| compound | symmetry | system | method | remark | result |
|---|---|---|---|---|---|
| orthorhombic intermetallic TaRuIrPt | Pmmm, no. 47 | - | r2SCAN | - | mean interband ε2 from 800 to 2500 nm 24 |
| cubic HgAl2O4 (mercury aluminum oxide) | Fd-3m, no. 227 | - | r2SCAN | - | shear modulus 61 GPa; Young's modulus 164 GPa |
| tetragonal intermetallic TiNbMnFe | P4mm, no. 99 | - | r2SCAN | - | reflectance (450 nm) 60 %; reflectance (550 nm) 61 %; reflectance (633 nm) 59 %; reflectance (650 nm) 58 % |
| La2BiN | P4/nmm | - | r2SCAN+rVV10 | has imaginary modes; without LO-TO splitting | top optical phonon 479 cm-1 |
| WSe2/BiTeBr bilayer | - | - | r2SCAN+rVV10 | unreliable, as it has next to no gap | binding energy 12.7 meV/Å²; spacing 3.49 Å; interface dipole -0.0520 eV |
| monoclinic Mn2RuSe4 (manganese ruthenium selenide) | C2/m, no. 12 | - | r2SCAN | - | quadrupole coupling size (Ru) 38.7 MHz; highest NQR line (Ru) 11.6 MHz |
| Cu3Pd4O12 | Im-3 | - | r2SCAN | - | electrons per atom (filled shells, Cu 3d) 9.0; band centre from the Fermi level (filled shells, Cu 3d) -3.43 eV; electrons per atom (filled shells, Pd 4d) 7.9; band centre from the Fermi level (filled shells, Pd 4d) -4.36 eV; electrons per atom (filled shells, O 2p) 4.9; band centre from the Fermi level (filled shells, O 2p) -3.91 eV |
| monoclinic ordered Cd0.125Hg0.125Zn0.75Te0.375Se0.625 | Cm, no. 8 | - | MACE-MPA-0 (machine-learned potential) | - | shear modulus (Hill average) 18.70 GPa; Young's modulus (Hill average) 49.47 GPa; highest zone-centre vibration of the computed cell 203.9 cm⁻¹; energy of mixing from CdHgZn6Te8 and CdHgZn6Se8 in the Cm structure 26.38 meV/atom; Poisson's ratio (Hill average) 0.322; longitudinal speed of sound in a polycrystal 3.576 km/s |
| tetragonal NaHF2 | I4/mcm, no. 140 | hole transport | HSE06 + spin-orbit coupling | - | Seebeck coefficient at 900 K (doping 1e+18 per cm³) 943 μV/K; Seebeck coefficient at 900 K (doping 1e+19 per cm³) 744 μV/K; Seebeck coefficient at 900 K (doping 1e+20 per cm³) 546 μV/K; Seebeck coefficient at 900 K (doping 1e+21 per cm³) 347 μV/K |
| Ta10Ge6B | P-31m | - | r2SCAN | - | mean Bader basin volume (Ta) 14.9 Å³; mean Bader basin volume (Ge) 17.9 Å³; mean Bader basin volume (B) 12.0 Å³ |
| Cu2BeSnS4 | I-42m | Cu vacancy, in the growth that favours it most | r2SCAN with HSE06 band edges | - | formation energy with Fermi level at valence band top (charge 0) 0.98 eV; formation energy with Fermi level at valence band top (charge -1) 1.06 eV |
| rhombohedral PtNiGe2Si2 | R-3m, no. 166 | - | optPBE-vdW | - | density of states within about 0.2 eV of the Fermi level 0.337 states/eV per atom |